Computed values

Within r²SCAN, a (101) slab of calcium tin oxide Ca2SnO4 in Pbam is found to have a surface energy per unit area of 1.17 J m⁻². CsSiF5 in Imm2 was studied in r²SCAN, where its convex hull distance ΔE_hull equals 51 meV/atom, its cohesive energy equals 4.75 eV atom⁻¹ and its mass per unit volume equals 2.75 g cm⁻³. Within r²SCAN+D4, Bi2AsS2 in C2/m is found to have a heat of formation of -0.30 eV atom⁻¹. the cesium titanium fluoride Cs3TiF7 in P4/mbm was studied in r²SCAN shifted to the HSE06 gap, where its direct optical absorption onset E_onset at 1 μm⁻¹ equals 7.25 eV, its theoretical excess of the optical onset over the energy gap equals 2.06 eV, its direct optical absorption onset E_onset at 10 μm⁻¹ equals 7.44 eV, its optical absorption coefficient for vertical transitions at a wavelength of 589 nm equals 0.00 per μm and its theoretical maximum power conversion efficiency of a 0.5 μm thick solar cell from direct absorption equals 0.0 %. the lanthanum cobalt germanide La3Co2Ge2 in Immm was studied in r²SCAN with spin–orbit coupling, where its orbital moment of Co for c-axis magnetisation equals 0.107 μB, its orbital moment of Ge for c-axis magnetisation equals -0.002 μB, its Co orbital magnetic moment (spin quantization axis along b) equals 0.083 μB and its Ge orbital magnetic moment (spin quantization axis along b) equals -0.001 μB. Within r²SCAN, the Nb-W compound Nb3W2 in C2/m is found to have a mean atomic volume of 17.0 Å^3/atom. A vacant Cd site in Ga4CdAs4Se in R3m was studied in r²SCAN with HSE06 band edges (remark: further charges may be stable), where its (1−/2−) charge transition level above the VBM equals 0.46 eV and its (1−/2−) charge transition level below the CBM equals 0.65 eV. the Mg-In-Sn compound Mg2InSn2 in Cmmm was studied in r²SCAN, where its average Bader volume per Mg atom equals 7.9 Å³, its average Bader volume per In atom equals 35.5 Å³ and its average Bader volume per Sn atom equals 38.5 Å³.